First-principles data

| crystal | symmetry | functional | remark | result |
|---|---|---|---|---|
| Cs2FeVS4 | Fddd | r2SCAN+rVV10 | - | unit-cell volume 1857 Å³; number of formula units Z 8 |
| Cs2PbSe2O8 | R-3m | PBEsol | - | unit-cell volume (hexagonal axes) 689.4 Å³; number of atoms in the cell 39 |
| Mg3TeO6 (magnesium orthotellurate) | R3 | r²SCAN | - | unit-cell volume (hexagonal axes, 30 atoms) 317.4 Å³; volume per atom 10.58 Å³ |
| HfRuPtSi2 | I-4m2 | revPBE | - | unit-cell volume 158.7 Å³; number of atoms in the cell 10 |
| PrCoGa3 | C2/m | PBE | - | unit-cell volume (20 atoms) 374.4 Å³ |
| Hf6TiMnPd4 | I4mm | r²SCAN | not the ground state; doubtful | unit-cell volume (24 atoms) 441.1 Å³ |
| ScAu2Sb | I4/mmm | LDA | - | unit-cell volume (8 atoms) 150.6 Å³ |
| Ru2P | Fm-3m | PBEsol | - | unit-cell volume 165.4 Å³; number of atoms in the cell 12 |
| Sc3B5N8 | P3m1 | r2SCAN+D3(BJ) | - | unit-cell volume 159.9 Å³; number of atoms in the cell 16; volume per atom 9.996 Å³ |
| Ta4W4Mo | P-3m1 | r²SCAN | - | unit-cell volume (Z = 1) 149.8 Å³ |
| AgWO4 | P-1 | r2SCAN+U | - | unit-cell volume 153.6 Å³; number of formula units Z 2 |
| HfGe3O8 | P2 | MACE-MPA-0 (machine-learned potential) | - | unit-cell volume (12 atoms) 122.2 Å³ |
| TiOsTe | F-43m | r²SCAN | - | unit-cell volume (12 atoms) 229.5 Å³ |
| HfZr3N4O2 | Amm2 | MACE-MPA-0 (machine-learned potential) | - | unit-cell volume 360.7 Å³; number of formula units Z 2; volume per atom 18.03 Å³ |
| CdHfF6 | P4/mmm | PBEsol | - | unit-cell volume (Z = 1) 156.9 Å³ |
| Cd2HgS3 | I-4m2 | Stillinger-Weber (force field) | - | unit-cell volume 299.2 Å³; number of atoms in the cell 12; volume per atom 24.93 Å³ |
| WMoRu6 | P-6m2 | PBEsol | - | unit-cell volume (8 atoms) 110.7 Å³ |
| RbZnSeH | R-3m | r²SCAN | - | unit-cell volume (hexagonal axes, 24 atoms) 556.6 Å³ |
| K2AgVS4 | Fddd | optB88-vdW | - | unit-cell volume 1635 Å³; number of atoms in the cell 64 |
| YHBrI | R3m | rev-vdW-DF2 | - | unit-cell volume (hexagonal axes) 289.4 Å³; number of formula units Z 3; volume per atom 24.12 Å³ |
| delafossite CuAlO2 | R-3m | r2SCAN+rVV10 | - | unit-cell volume (hexagonal axes, 12 atoms) 117.8 Å³; volume per atom 9.820 Å³ |
| Zr2CoPtCu2Al2 | P-4m2 | HSE06 | - | unit-cell volume (8 atoms) 120.8 Å³ |
| Pd8Cu2Au3 | P2/m | r²SCAN | - | unit-cell volume (Z = 1) 200.7 Å³ |
| Hg5SeTe4 | I-4 | PBE | - | unit-cell volume 725.1 Å³; number of atoms in the cell 20; volume per atom 36.26 Å³ |